{"formula": "Ba₃TeO₄Br₂", "sg": "Amm2", "xc": "r²SCAN+rVV10", "mean Ba Bader volume [Å^3]": 25.4, "mean Te Bader volume [Å^3]": 20.8, "mean Br Bader volume [Å^3]": 38.5, "mean O Bader volume [Å^3]": 15.3}
{"formula": "9R-BaRuO3", "sg": "R-3m", "xc": "r²SCANh", "spin magnetic moment of Ru [μ_B]": 1.18}
{"formula": "RbKHgBr₄", "sg": "P2₁/m", "xc": "r²SCAN+rVV10", "splitting of the top two valence bands [eV]": 0.00}
{"formula": "In₃Bi₂", "sg": "P3̄m1", "case": "with the lattice vectors of In₃Sb₂", "xc": "r²SCAN+SOC", "density of states within about 0.2 eV of the Fermi energy [states/eV per atom]": 0.469}